| crystal | space group | system | method | remark | result |
|---|---|---|---|---|---|
| β-Ga2O3 | C2/m | S on O's site next to a vacancy of Ga | PBE0 | S_O–v_Ga(+3) can rearrange into a lower defect; S_O–v_Ga can rearrange into a lower defect; v_Ga(+1) can rearrange into a lower defect; the host may rearrange around v_Ga(+1); v_Ga can rearrange into a lower defect | association energy for S(O)²⁺ + V(Ga)⁺ ⇌ (S(O)–V(Ga))³⁺ (energy released on pairing) 6.89 eV |
| monoclinic HfO2 | P21/c | Mg on Hf's site next to Y on Hf's site | r2SCAN meta-GGA | - | association energy for Mg(Hf)⁰ + Y(Hf)⁻ ⇌ (Mg(Hf)–Y(Hf))⁻ (energy released on pairing) 0.25 eV; association energy for Mg(Hf)²⁻ + Y(Hf)⁻ ⇌ (Mg(Hf)–Y(Hf))³⁻ (energy released on pairing) -0.30 eV |
| wurtzite GaN | - | calcium–gallium complex (Ca(Ga)–Ga(i)) | HSE06 hybrid DFT | - | association energy for Ca(Ga)⁻ + Ga(i)³⁺ ⇌ (Ca(Ga)–Ga(i))²⁺ (energy released on pairing) 3.09 eV; association energy for Ca(Ga)⁻ + Ga(i)⁺ ⇌ (Ca(Ga)–Ga(i))⁰ (energy released on pairing) 1.00 eV |
| α-quartz SiO2 | P3_221 | vacancy–vacancy complex (V(O)–V(Si)) | HSE06 hybrid DFT | a lower state of v_O–v_Si(+2) may be missing; v_O–v_Si(+2) may not be converged | association energy for p-type limit, E_F = E_v (energy released on pairing) 3.62 eV |
| zinc blende InP | F-43m | carbon–hydrogen complex (C(P)–H(i)) | r2SCAN meta-GGA | - | association energy for C(P)⁻ + H(i)⁺ ⇌ (C(P)–H(i))⁰ (energy released on pairing) 1.31 eV |
| zircon-type HfSiO4 | - | phosphorus–silicon complex (P(Si)–Si(Hf)) | PBE0 | - | association energy for P(Si)⁺ + Si(Hf)⁰ ⇌ (P(Si)–Si(Hf))⁺ (energy released on pairing) 0.64 eV; association energy for P(Si)⁺ + Si(Hf)⁻ ⇌ (P(Si)–Si(Hf))⁰ (energy released on pairing) 0.82 eV |
| cubic In2O3 | - | molybdenum–tin complex (Mo(In)–Sn(In)) | r2SCAN meta-GGA | - | association energy for Mo(In)³⁺ + Sn(In)⁺ ⇌ (Mo(In)–Sn(In))⁴⁺ (energy released on pairing) -1.00 eV; association energy for Mo(In)²⁺ + Sn(In)⁺ ⇌ (Mo(In)–Sn(In))³⁺ (energy released on pairing) -0.67 eV; association energy for Mo(In)⁺ + Sn(In)⁺ ⇌ (Mo(In)–Sn(In))²⁺ (energy released on pairing) -0.35 eV |
| sinoite (Si2N2O) | - | fluorine–vacancy complex (F(O)–V(Si)) | r2SCAN meta-GGA | F_O–v_Si(-3) may not be converged; the host may rearrange around v_Si(-2); v_Si can rearrange into a lower defect | association energy for F(O)⁻ + V(Si)²⁻ ⇌ (F(O)–V(Si))³⁻ (energy released on pairing) 5.12 eV |